[r2SCAN meta-GGA] tetragonal Ga4Ru5V [P4/mmm]: E above hull = 33 meV/atom, cohesive energy (E_coh) = 5.15 eV/atom, DOS at the Fermi level = 0.58 per eV per atom, unrenormalized Sommerfeld coefficient γ0 = 13.8 mJ/(mol K²), density ρ = 10.31 g cm⁻³